Compound & Space group & Theory & Result \\
\hline
monoclinic RbBe$_{2}$F$_{5}$ & C2 & r2SCAN meta-GGA & cell volume (Z = 2) 239.7 Å³; volume per atom 14.98 Å³ \\
tetragonal Ti$_{4}$NbCo & P4/mmm & r2SCAN meta-GGA & volume of the conventional unit cell (Z = 1) 96.24 Å³ \\
monoclinic CuCoOS & P2$_{1}$/m & r2SCAN meta-GGA & conventional cell volume (8 atoms) 116.2 Å³ \\
Si4BC4S & P3m1 & r²SCAN+rVV10 & unit cell volume (Z = 2) 221.2 Å³; volume per atom 11.06 Å³ \\
orthorhombic La$_{8}$Au$_{6}$LiCu & Fmm2 & PET-OMat-S (machine-learned potential) & unit cell volume (Z = 4) 1774 Å³ \\
Be3MgS3Se & P3m1 & BLYP+U & unit-cell volume (Z = 1) 142.6 Å³ \\
Cu2Sb-type manganese aluminum germanide & P4/nmm & DFT (PBEsol) & unit cell volume 86.35 Å³; number of formula units Z 2 \\
Heusler LiAg$_{2}$Sn & - & LAK & volume of the unit cell (Z = 4) 317.1 Å³ \\
CuAlSiTe4 & I-4 & r²SCAN+rVV10 & unit cell volume 407.1 Å³; number of formula units Z 2 \\
tetragonal lanthanum nickel borocarbide & I4/mmm & WC & volume of the conventional unit cell 137.2 Å³; number of formula units Z 2; volume per atom 11.43 Å³ \\
tetragonal beryllium molybdate & I-4 & r2SCAN meta-GGA & cell volume V 229.8 Å³; number of formula units Z 2 \\
magnesium metasilicate post-perovskite & - & DFT-LDA & cell volume (20 atoms) 159.3 Å³; volume per atom 7.965 Å³ \\
Ba4TeSe3 & R-3m & optB88-vdW & unit cell volume (hexagonal axes, 24 atoms) 931.6 Å³ \\
rhombohedral RbIrS$_{2}$ & R-3m & r2SCAN meta-GGA & unit cell volume (hexagonal axes) 253.0 Å³; number of atoms in the cell 12 \\
tetragonal Ta$_{4}$Ru$_{2}$NiPdSn$_{4}$ & I-4 & r²SCAN+rVV10 & cell volume 456.7 Å³; number of atoms in the cell 24 \\
tetragonal LiSr$_{2}$NS & P4/mmm & DFT-LDA & volume of the conventional unit cell 97.93 Å³; number of formula units Z 1; volume per atom 19.59 Å³ \\
tetragonal NbW$_{4}$ & I4/m & DFT (PBEsol) & conventional cell volume 159.9 Å³; number of formula units Z 2; volume per atom 15.99 Å³ \\
trigonal Zr$_{4}$Al$_{2}$CN & P-31m & PET-OMat-S (machine-learned potential) & unit cell volume 407.9 Å³; number of atoms in the cell 24 \\
orthorhombic Ba$_{2}$CrS$_{3}$ & Pnma & r²SCAN+rVV10 & volume of the unit cell 641.5 Å³; number of formula units Z 4 \\
orthorhombic Hf$_{3}$NbNi$_{2}$ & Fmm2 & HSE06 hybrid DFT & unit cell volume 412.3 Å³; number of atoms in the cell 24; volume per atom 17.18 Å³ \\
rhombohedral lithium hexafluorobismuthate & R-3 & PET-MAD-S 1.6 (machine-learned potential) & unit cell volume (hexagonal axes, Z = 3) 316.1 Å³; volume per atom 13.17 Å³ \\
AlB2-type zirconium boride & - & r2SCAN meta-GGA & conventional cell volume 30.87 Å³; number of formula units Z 1 \\
tetragonal SiO(SO$_{4}$) & I422 & r2SCAN meta-GGA & unit cell volume (56 atoms) 1048 Å³ \\
monoclinic CaGaAlSe$_{2}$S$_{2}$ & P2$_{1}$ & DFT (PBEsol) & cell volume V (14 atoms) 336.6 Å³ \\